When SrCu2BSe4 in I-42m is calculated with r2SCAN, the interband ε2 (0.5 eV) is 24, the interband ε2 (0.75 eV) is 12, the interband ε2 (1 eV) is 3.7, the interband ε2 (1.25 eV) is 3.1, the interband ε2 (1.5 eV) is 2.3 and the interband ε2 (2 eV) is 1.6. We ran r2SCAN on La2HfRh4As3 in P-4m2, no. 115 and found that its interband ε2 (0.5 eV) is 37, its interband ε2 (0.75 eV) is 25, its interband ε2 (1 eV) is 23, its interband ε2 (1.25 eV) is 19, its interband ε2 (1.5 eV) is 18 and its interband ε2 (2 eV) is 17. We ran r2SCAN on Ag8Zn in I4/mmm, no. 139 and found that its interband ε2 (0.5 eV) is 67, its interband ε2 (0.75 eV) is 21, its interband ε2 (1 eV) is 8.0, its interband ε2 (1.25 eV) is 3.8, its interband ε2 (1.5 eV) is 2.1 and its interband ε2 (2 eV) is 0.88. When Zr3Ta in Cmcm, no. 63 is calculated with r2SCAN, the interband ε2 (3 eV) is 17 and the interband ε2 (5 eV) is 11. We ran r2SCAN on ZrNbAu2Ge4 in P4mm, no. 99 and found that its interband ε2 (3 eV) is 18 and its interband ε2 (5 eV) is 12. We ran r2SCAN on NbRh4Pt4 in I4/mmm, no. 139 and found that its interband ε2 (0.5 eV) is 120, its interband ε2 (0.75 eV) is 95, its interband ε2 (1 eV) is 71, its interband ε2 (1.25 eV) is 49, its interband ε2 (1.5 eV) is 38 and its interband ε2 (2 eV) is 37. We ran r2SCAN on ScRu5Ga6 in Immm and found that its interband ε2 (0.5 eV) is 41, its interband ε2 (0.75 eV) is 40, its interband ε2 (1 eV) is 34, its interband ε2 (1.25 eV) is 24, its interband ε2 (1.5 eV) is 27 and its interband ε2 (2 eV) is 19. We ran r2SCAN on Cu2MgAsSe4 in I-42m, no. 121 and found that its interband ε2 (3 eV) is 8.0 and its interband ε2 (5 eV) is 6.7. When YMgCo4 in F-43m, no. 216 is calculated with r2SCAN, the interband ε2 (3 eV) is 9.7 and the interband ε2 (5 eV) is 8.2. When Fe2NiSi in I4/mmm, no. 139 is calculated with r2SCAN, the interband ε2 (3 eV) is 13 and the interband ε2 (5 eV) is 7.7. We ran r2SCAN on RhPtCu6 in P4/mmm, no. 123 and found that its interband ε2 (0.5 eV) is 64, its interband ε2 (0.75 eV) is 33, its interband ε2 (1 eV) is 31, its interband ε2 (1.25 eV) is 28, its interband ε2 (1.5 eV) is 26 and its interband ε2 (2 eV) is 18. We ran r2SCAN on LaAgAu2Al2 in P-3m1, no. 164 and found that its interband ε2 (0.5 eV) is 46, its interband ε2 (0.75 eV) is 50, its interband ε2 (1 eV) is 25, its interband ε2 (1.25 eV) is 19, its interband ε2 (1.5 eV) is 19 and its interband ε2 (2 eV) is 15. When SrLaPt2 in P4/mmm, no. 123 is calculated with r2SCAN, the interband ε2 (0.5 eV) is 19, the interband ε2 (0.75 eV) is 14, the interband ε2 (1 eV) is 9.5, the interband ε2 (1.25 eV) is 10, the interband ε2 (1.5 eV) is 13 and the interband ε2 (2 eV) is 18. When Ba2Sr2Pt in P4/mmm, no. 123 is calculated with r2SCAN, the interband ε2 (3 eV) is 5.2 and the interband ε2 (5 eV) is 2.1. When SrCd2 in Imma, no. 74 is calculated with r2SCAN, the interband ε2 (0.5 eV) is 69, the interband ε2 (0.75 eV) is 44, the interband ε2 (1 eV) is 27, the interband ε2 (1.25 eV) is 22, the interband ε2 (1.5 eV) is 26 and the interband ε2 (2 eV) is 14. When Zr3Ru4Al in R-3m, no. 166 is calculated with r2SCAN, the interband ε2 (0.5 eV) is 32, the interband ε2 (0.75 eV) is 19, the interband ε2 (1 eV) is 14, the interband ε2 (1.25 eV) is 23, the interband ε2 (1.5 eV) is 28 and the interband ε2 (2 eV) is 20. We ran r2SCAN on Sr2Pd3PtGe4 in P-4m2, no. 115 and found that its interband ε2 (3 eV) is 4.6 and its interband ε2 (5 eV) is 6.8. We ran r2SCAN on ZnInAl in Pm, no. 6 and found that its interband ε2 (0.5 eV) is 99, its interband ε2 (0.75 eV) is 83, its interband ε2 (1 eV) is 74, its interband ε2 (1.25 eV) is 58, its interband ε2 (1.5 eV) is 42 and its interband ε2 (2 eV) is 35. When Mg2Ru2Ga in P4/mbm, no. 127 is calculated with r2SCAN, the interband ε2 (3 eV) is 11 and the interband ε2 (5 eV) is 9.3. We ran r2SCAN+rVV10 on Au2SnBi in R3m, no. 160 and found that its interband ε2 (3 eV) is 8.4 and its interband ε2 (5 eV) is 4.5. We ran r2SCAN on Zr2Pd2Ga3 in C2/m, no. 12 and found that its interband ε2 (3 eV) is 13 and its interband ε2 (5 eV) is 10. We ran r2SCAN on MgNiRuGe in F-43m, no. 216 and found that its interband ε2 (0.5 eV) is 46, its interband ε2 (0.75 eV) is 34, its interband ε2 (1 eV) is 27, its interband ε2 (1.25 eV) is 23, its interband ε2 (1.5 eV) is 19 and its interband ε2 (2 eV) is 18. We ran r2SCAN on Zn2Ga in Cmcm, no. 63 and found that its interband ε2 (0.5 eV) is 167, its interband ε2 (0.75 eV) is 84, its interband ε2 (1 eV) is 35, its interband ε2 (1.25 eV) is 23, its interband ε2 (1.5 eV) is 22 and its interband ε2 (2 eV) is 34. When NbCuAl in I4mm, no. 107 is calculated with r2SCAN, the interband ε2 (3 eV) is 23 and the interband ε2 (5 eV) is 11.